1. Ta2W5 in R-3m: OFR2 formation energy from the elements -0.1 eV atom⁻¹
2. SrRhPdSn2 in P4/nmm: r2SCAN elastic constant C11 131 GPa, elastic constant C12 60.1 GPa, elastic constant C13 72.8 GPa, elastic constant C33 126 GPa, elastic constant C44 36.5 GPa, elastic constant C66 43.3 GPa